crystal & space group & theory & remark & result \\
\hline
YMgCo4 & F-43m & r²SCAN & - & cell volume V (24 atoms) 345.8 Å³ \\
rutile VO2 & P42/mnm & MACE-MPA-0 (machine-learned potential) & doubtful: it relaxed to a cell whose proportions differ from the given one's by over 8% & unit cell volume (6 atoms) 62.02 Å³; volume per atom 10.34 Å³ \\
orthorhombic Nb1 O7 Y3 & Pnma & r²SCAN & - & cell volume V (Z = 4) 582.3 Å³ \\
HfTa2MoRe4 & I4/mmm & r²SCAN & - & conventional cell volume 259.0 Å³; number of atoms in the cell 16 \\
PdNiGe2 & Pmn21 & GGA-PBEsol & - & cell volume 116.5 Å³; number of formula units Z 2; volume per atom 14.56 Å³ \\
CrB-type ZrSi & - & r²SCAN & - & unit cell volume 141.0 Å³; number of atoms in the cell 8 \\
triclinic Rb1 Sb2 Se4 & P-1 & r2SCAN+rVV10 & - & volume of the unit cell 421.3 Å³; number of formula units Z 2 \\
monoclinic Cd4 S1 Se3 & Cm & Stillinger-Weber (force field) & - & unit cell volume 431.2 Å³; number of formula units Z 2; volume per atom 26.95 Å³ \\
monoclinic Hf1 S6 Se2 Sn3 & Cm & GGA-PBEsol & - & unit cell volume (24 atoms) 570.7 Å³ \\
stannite BeCu$_{2}$SnS$_{4}$ & - & GGA-PBEsol & - & unit cell volume (Z = 2) 286.8 Å³; volume per atom 17.92 Å³ \\
tetragonal Ba2 O1 Se1 & P4/nmm & HSE & - & unit-cell volume (8 atoms) 235.7 Å³ \\
ilmenite-type ZnTiO3 & R-3 & HSE & - & volume of the unit cell (hexagonal axes, 30 atoms) 309.4 Å³ \\
cubic Hg1 Mg3 Se4 & P-43m & PBEsol+D3(BJ) & - & unit cell volume 213.1 Å³; number of formula units Z 1 \\
orthorhombic In1 S1 & Pbca & r²SCAN & - & volume of the unit cell (Z = 8) 415.8 Å³; volume per atom 25.99 Å³ \\
HfZrO4 & P21/c & GGA-PBEsol & - & conventional cell volume (12 atoms) 151.1 Å³ \\
Cu2ScAl3O8 & R-3m & MACE-MPA-0 (machine-learned potential) & - & cell volume (hexagonal axes) 432.2 Å³; number of atoms in the cell 42 \\